Computed values

Co5Ni4C [Immm, #71]; DFT (r2SCAN); conventional cell volume (20 atoms): 207.0 Å³; volume per atom: 10.35 Å³
Y4MnFe3O12 [P21/c, #14]; DFT (r2SCAN); unit cell volume (40 atoms): 448.0 Å³
Mg2NiCd [Fm-3m, #225]; DFT (LDA); volume of the unit cell (Z = 4): 254.7 Å³
Co4Ni5PtCu2 [I4/mmm, #139]; PET-OMat-S (machine-learned potential); volume of the conventional unit cell (Z = 2): 274.0 Å³
CrTc4Si3 [I4/mcm, #140]; DFT (r2SCAN); unit cell volume (32 atoms): 418.6 Å³
Fe2HfSe4 [P-1, #2]; r2SCAN+rVV10; conventional cell volume: 2285 Å³; number of atoms in the cell: 98
BaMgPF [P4/nmm]; hybrid DFT (HSE06); unit cell volume: 177.4 Å³; number of formula units Z: 2
Ba3CaO4 [Pm-3m]; SCAN+rVV10; volume of the unit cell: 156.1 Å³; number of formula units Z: 1; volume per atom: 19.51 Å³
Ag2MgI4 [I-42m]; DFT (r2SCAN); volume of the unit cell: 533.7 Å³; number of atoms in the cell: 14; volume per atom: 38.12 Å³
RbCuHfTe3 [P21/m, #11]; DFT (r2SCAN); unit-cell volume: 385.1 Å³; number of formula units Z: 2
FeCo4Al3 [P4/mmm]; DFT (r2SCAN); unit-cell volume: 91.12 Å³; number of atoms in the cell: 8
Sc2GeO4 [Fd-3m, #227]; SevenNet-0 (machine-learned potential); unit cell volume: 765.0 Å³; number of atoms in the cell: 56; volume per atom: 13.66 Å³